Computed values

r2SCAN predicts that HfVRhAl [F-43m, cubic] has a distance to the convex hull of 0.0 meV atom⁻¹, a cohesive energy (E_coh) of 5.77 eV per atom, a ρ of 9.43 g/cm³ and a formation energy with SOC of -0.753 eV per atom.

r²SCAN+U gives FeGeSbO6 [P-31c, trigonal] a distance to the convex hull of 72 meV atom⁻¹, a ρ of 6.09 g/cm³ and a formation energy with SOC of -1.692 eV per atom.

r²SCAN+U gives YMnF7 [P21/c] a distance to the convex hull of 0.0 meV atom⁻¹ and a ρ of 3.92 g/cm³.

r²SCAN+rVV10 gives Ca3HgCl8 [R-3m, rhombohedral] a distance to the convex hull of 40 meV atom⁻¹, a cohesive energy (E_coh) of 3.77 eV per atom, a ρ of 3.11 g/cm³ and a formation energy with SOC of -2.274 eV per atom.

r²SCAN+rVV10 gives CrSbS4 [C2/m, monoclinic] a distance to the convex hull of 19 meV atom⁻¹, a cohesive energy (E_coh) of 3.72 eV per atom, a ρ of 3.97 g/cm³ and a formation energy with SOC of -0.570 eV per atom.

r2SCAN gives Ra2AmSbO6 [R-3m] a distance to the convex hull of 0.0 meV atom⁻¹, a cohesive energy (E_coh) of 5.16 eV per atom, a ρ of 9.36 g/cm³ and a formation energy with SOC of -2.691 eV per atom.

r²SCAN+U gives SnV3O8 [P1, triclinic] a distance to the convex hull of 32 meV atom⁻¹, a ρ of 5.36 g/cm³ and a formation energy with SOC of -2.303 eV per atom.

r²SCAN+rVV10 gives SrLaPS [R3m] a distance to the convex hull of 67 meV atom⁻¹, a cohesive energy (E_coh) of 5.29 eV per atom and a ρ of 4.33 g/cm³.

r²SCAN+U predicts that MgCo5(P2O7)4 [P-1, triclinic] has a distance to the convex hull of 100 meV atom⁻¹ and a ρ of 3.13 g/cm³.

r²SCAN+U predicts that Ca2CoNbO6 [P2_1/m, monoclinic] has a distance to the convex hull of 39 meV atom⁻¹ and a ρ of 4.69 g/cm³.

r²SCAN+rVV10 gives K2TlBiI6 [R3] a distance to the convex hull of 38 meV atom⁻¹, a cohesive energy (E_coh) of 2.54 eV per atom, a ρ of 4.51 g/cm³ and a formation energy with SOC of -0.942 eV per atom.

r²SCAN+rVV10 gives KRuH2Br8 [C2/m, monoclinic] a distance to the convex hull of 30 meV atom⁻¹, a cohesive energy (E_coh) of 2.56 eV per atom and a ρ of 3.88 g/cm³.

r²SCAN+rVV10 predicts that Rb2MgCl4 [I4/mmm, tetragonal] has a distance to the convex hull of 0.0 meV atom⁻¹, a cohesive energy (E_coh) of 3.56 eV per atom and a ρ of 2.84 g/cm³.

r²SCAN+U predicts that La4V5Si4O22 [P-1, triclinic] has a distance to the convex hull of 0.0 meV atom⁻¹ and a ρ of 5.08 g/cm³.

r2SCAN predicts that NaErSe2 [R-3m] (remark: 4f levels left out) has a distance to the convex hull of 0.0 meV atom⁻¹ and a ρ of 5.78 g/cm³.

r²SCAN+rVV10 predicts that K2Cd3Ge2S8 [C2, monoclinic] has a distance to the convex hull of 21 meV atom⁻¹, a cohesive energy (E_coh) of 3.41 eV per atom and a ρ of 3.65 g/cm³.

r²SCAN+rVV10 gives Cs3CdCl5 [I4/mcm, tetragonal] a distance to the convex hull of 28 meV atom⁻¹, a cohesive energy (E_coh) of 3.19 eV per atom and a ρ of 3.69 g/cm³.

r²SCAN+rVV10 predicts that TlLuS2 [P6_3/mmc, hexagonal] has a distance to the convex hull of 0.0 meV atom⁻¹, a cohesive energy (E_coh) of 4.96 eV per atom, a ρ of 7.51 g/cm³ and a formation energy with SOC of -1.650 eV per atom.

r2SCAN gives Na4Li2SnO5 [I4mm] a distance to the convex hull of 25 meV atom⁻¹, a cohesive energy (E_coh) of 3.85 eV per atom, a ρ of 3.68 g/cm³ and a formation energy with SOC of -1.770 eV per atom.

r2SCAN predicts that gamma-Na2BeF4 [Pnma] has a distance to the convex hull of 0.0 meV atom⁻¹, a cohesive energy (E_coh) of 4.60 eV per atom and a ρ of 2.53 g/cm³. In experiments on Na2BeF4 (Pnma), the density is 2.47 g/cm³.

r2SCAN predicts that Ag3ZnF7 [Cm, monoclinic] has a distance to the convex hull of 63 meV atom⁻¹, a cohesive energy (E_coh) of 3.06 eV per atom and a ρ of 5.81 g/cm³.

r²SCAN+rVV10 gives SiTe2 (silicon ditelluride) [Ibam, orthorhombic] a distance to the convex hull of 32 meV atom⁻¹, a cohesive energy (E_coh) of 3.33 eV per atom, a ρ of 4.54 g/cm³ and a formation energy with SOC of -0.043 eV per atom. In the lab, SiTe2 (CdI2 type, P-3m1) shows a density of 4.39 g/cm³ (pycnometry).

r²SCAN+rVV10 gives Cs2MnSnSe4 [Fddd, orthorhombic] a distance to the convex hull of 5 meV atom⁻¹, a cohesive energy (E_coh) of 3.48 eV per atom, a ρ of 4.48 g/cm³ and a formation energy with SOC of -1.069 eV per atom.

r²SCAN+U predicts that KAgPuCl5 [C2/c, monoclinic] has a distance to the convex hull of 53 meV atom⁻¹ and a ρ of 3.73 g/cm³.

r²SCAN+rVV10 predicts that BaYCuTe2S [Cmcm, orthorhombic] has a distance to the convex hull of 14 meV atom⁻¹, a cohesive energy (E_coh) of 4.78 eV per atom, a ρ of 5.79 g/cm³ and a formation energy with SOC of -1.639 eV per atom.

r2SCAN predicts that Rb2KTcO4 [I-4, tetragonal] has a distance to the convex hull of 21 meV atom⁻¹, a cohesive energy (E_coh) of 4.19 eV per atom and a ρ of 3.84 g/cm³.

r2SCAN predicts that AlCrSe3 [Pnma, orthorhombic] has a distance to the convex hull of 0.0 meV atom⁻¹, a cohesive energy (E_coh) of 3.88 eV per atom and a ρ of 4.38 g/cm³.

r²SCAN+rVV10 gives CaGeS2 [P2_1/m, monoclinic] a distance to the convex hull of 97 meV atom⁻¹, a cohesive energy (E_coh) of 4.42 eV per atom and a ρ of 3.35 g/cm³.

r²SCAN+U predicts that RaNpO3 [Imma] has a distance to the convex hull of 0.0 meV atom⁻¹ and a ρ of 9.59 g/cm³.

r²SCAN+rVV10 gives Pr2OCl3 [C2/m, monoclinic] (remark: 4f levels left out) a distance to the convex hull of 24 meV atom⁻¹ and a ρ of 4.57 g/cm³.

r²SCAN+U predicts that Co3TeO8 [P1, triclinic] has a distance to the convex hull of 82 meV atom⁻¹, a ρ of 6.45 g/cm³ and a formation energy with SOC of -1.051 eV per atom.

r²SCAN+rVV10 gives NaSeBr4 [P-1, triclinic] a distance to the convex hull of 58 meV atom⁻¹, a cohesive energy (E_coh) of 2.27 eV per atom and a ρ of 3.90 g/cm³.